Computed values

| formula | symmetry | functional | result |
|---|---|---|---|
| LiCd3 | Pm-3m | PBEsol | cell volume V (4 atoms) 77.26 Å³; volume per atom 19.31 Å³ |
| trigonal ThTi₂O₆ | P-31m | HSE06 | cell volume V (9 atoms) 112.0 Å³ |
| monoclinic Ni₃Si₄ | C2/m | SevenNet-l3i5 (machine-learned potential) | cell volume V 176.5 Å³; number of atoms in the cell 14; volume per atom 12.61 Å³ |
| MgCr5Te6Se2 | R3m | SevenNet-0 (machine-learned potential) | cell volume V (hexagonal axes) 1091 Å³; number of atoms in the cell 42 |
| monoclinic MgInAs | P2₁/m | r²SCAN | cell volume V 145.0 Å³; number of formula units Z 2 |
| trigonal Ba₃PbZr₂O₉ | P-3m1 | vdW-DF3-opt2 | cell volume V (Z = 1) 227.8 Å³ |
| monoclinic Zr₂SnPtS₈ | C2/m | SevenNet-0+D3(BJ) (machine-learned potential) | cell volume V (Z = 2) 493.5 Å³ |
| tetragonal Ba₃In₂F₁₂ | P4/mbm | r²SCAN | cell volume V 514.4 Å³; number of atoms in the cell 34 |
| tetragonal Hf₂RhPt₃ | P4mm | r²SCAN-L | cell volume V (6 atoms) 103.0 Å³; volume per atom 17.16 Å³ |
| tetragonal TiTaB₂ | P4/mmm | PBEsol | cell volume V 46.35 Å³; number of atoms in the cell 4 |
| 10H-SiC | P3m1 | r²SCANh | cell volume V (20 atoms) 205.6 Å³ |
| hexagonal Mo₉Si | P6₃/mmc | r²SCAN | cell volume V 315.4 Å³; number of formula units Z 2 |